First-principles data

Within r²SCAN, In17PaMo2TcO36 (space group P1, no. 1) is found to have a cell volume V of 706.8 Å³ and a number of formula units Z of 1.

rock-salt yttrium monoantimonide was studied in r²SCAN, where its volume of the conventional unit cell (Z = 4) equals 239.7 Å³.

Sc2ZrOs2Cd (space group P4/mmm, no. 123) was studied in r²SCAN, where its unit cell volume equals 111.8 Å³ and its number of formula units Z equals 1.

Sc3C2F (space group P-3m1, no. 164) was studied in r²SCAN, where its cell volume V equals 79.37 Å³ and its number of atoms in the cell equals 6.

Zn4S3O (space group P-43m, no. 215) was studied in PBEsol, where its volume of the unit cell equals 136.8 Å³ and its number of formula units Z equals 1.

CsBe4Sb3 (space group P4/mmm, no. 123) was studied in LDA, where its conventional cell volume (Z = 1) equals 173.9 Å³.

Within r²SCAN, Na6LiAl3Ge2O12 (space group Pc, no. 7) is found to have a unit cell volume of 602.9 Å³ and a number of formula units Z of 2.

WNF (space group P3) was studied in r²SCAN, where its volume of the conventional unit cell (72 atoms) equals 851.0 Å³.

EuZnSi (space group P63/mmc) was studied in HISS, where its unit cell volume (6 atoms) equals 139.1 Å³.

Within optB88-vdW, W3Te5Se (space group Cm, no. 8) is found to have a unit cell volume (Z = 2) of 475.9 Å³.

dialuminum tritelluride (Al2Te3) (space group P31, no. 144) was studied in HSE06, where its unit-cell volume equals 485.2 Å³ and its number of formula units Z equals 3.

Within PBEsol, MnAlSi (space group I4/mmm, no. 139) is found to have a unit cell volume (12 atoms) of 159.9 Å³.